First-principles data

HSE06+D3 gives ClGaSe in No. 186 a total spin moment of 0.00 μB per formula unit.

hybrid DFT (HSE06) gives Ca3SiSnSr in No. 166 a total spin moment of 0.00 μB per formula unit.

WC predicts that cubic perovskite F3KV (remark: not the ground state) has a total spin moment of 3.0 μB per formula unit.

DFT (r2SCAN) gives P3SbSr2Zn2 in No. 44 a total spin moment of 0.00 μB per formula unit.

hybrid DFT (HSE06) gives GeNiO3 in No. 63 (remark: another spin order may be lower) a total spin moment of 2.0 μB per formula unit.

DFT (r2SCAN) predicts that AlCsF6Mn in No. 74 has a total spin moment of 0.00 μB per formula unit.

DFT (r2SCAN) predicts that Fe5Ge in No. 123 has a total spin moment of 12.97 μB per formula unit.

DFT (PBE) predicts that NiPt in No. 44 (remark: another spin order may be lower) has a total spin moment of 0.97 μB per formula unit.